First-principles data

- PtRb₂ [Fm3̄m]: DFT (r2SCAN) total spin moment 0.00 μB/formula unit
- Mn2NbAl [Fm-3m]: DFT (r2SCAN) total magnetic moment per formula unit 5.2 μB
- CoIr₄Ni [P4/mmm]: TM (remark: another spin order may be lower) total magnetic moment per formula unit 1.24 μB
- Cu₂O₃S₃Si₂ [Pmm2]: rVV10 net magnetic moment 0.22 μB/formula unit
- AlLa₄Mg₃ [Im3̄m]: DFT (r2SCAN) magnetic moment per formula unit 0.00 μB
- Fe2Co2Ni [I4mm]: hybrid DFT (HSE06) (remark: another spin order may be lower) total spin moment 10.25 μB per formula unit
- Fe₂O₈TaV [Amm2]: DFT (PBE) (remark: another spin order may be lower) net moment 10.00 μB/formula unit
- SrSmInSeS3 [Pnma]: r2SCAN+rVV10 (remark: 4f moments left out) total magnetic moment 0.00 μB per formula unit
- C₃Lu₂N₆ [R3̄c]: DFT (r2SCAN) magnetic moment per formula unit 0.00 μB
- FeLa₂LiO₆ [R3̄]: hybrid DFT (HSE06) net magnetic moment 0.00 μB/formula unit
- TiW [P4/mmm]: DFT (PBE) (remark: doubtful) magnetic moment per formula unit 0.39 μB
- CoThI6 [P-31c]: r2SCAN+U (remark: the magnetic order is undecided) magnetic moment 0.00 μB/formula unit
- PtMn [P4/mmm]: DFT-LDA (remark: not the ground state) total spin moment per formula unit 4.30 μB
- K2FeF5 [C2/m]: r2SCAN+U total magnetic moment 0.00 μB per formula unit
- Mg₈Nb₇O₂₄(HCO₃) [Pm]: r2SCANh net magnetic moment 0.00 μB/formula unit
- K3Cu4F13 [I4/mmm]: DFT (r2SCAN) magnetic moment 0.00 μB/formula unit
- MgMn5O7F [R3m]: r2SCAN+U total magnetic moment 0.00 μB per formula unit
- Mn₃Nb₂Sn [P6₃/mmc]: DFT (r2SCAN) total magnetic moment 0.00 μB per formula unit
- Ta2Nb3Mo2 [R-3m]: DFT (r2SCAN) magnetic moment 0.00 μB per formula unit
- N₆ReVY₂ [R3]: DFT (r2SCAN) total magnetic moment 0.00 μB/formula unit
- Al₄Au₃Np₂Si₂ [Cmmm]: DFT (r2SCAN) total magnetic moment per formula unit 8.24 μB
- AgLaZn₃ [I4mm]: DFT (r2SCAN) total magnetic moment 0.00 μB per formula unit
- C₂O₆SrZn [R3̄]: DFT (r2SCAN) magnetic moment 0.00 μB per formula unit
- Mn₅Sn₇ [I4mm]: DFT (r2SCAN) (remark: the magnetic order is undecided) net magnetisation 10.94 μB per formula unit